First-principles data

## LaLu2Ga2 (space group I4/mmm)
r2SCAN+rVV10 results
atomic volume: 25.7 A^3/atom

## HfMn2Ge2 (space group I4/mmm)
r2SCAN results
Hf atomic magnetic moment μ(Hf): -0.16 Bohr magnetons
Mn atomic magnetic moment μ(Mn): 2.61 Bohr magnetons
Ge atomic magnetic moment μ(Ge): -0.07 Bohr magnetons

## Th6C3N2H (space group C2/m)
r2SCAN results
unscreened Drude ħω_p: 3.66 eV
minimum unscreened plasma energy over polarizations: 3.38 eV
lowest plasmon frequency: 15.18 eV
solar-weighted absorptance of an optically thick sample: 49 %
daylight transmission at 10 nm thickness: 47 %
spectral width of the indefinite-permittivity range: 0.00 eV

## Ag4TeO5 (space group I4/m), (001) surface plane, 3.9 Å film
PBEsol results
surface EA: 5.49 eV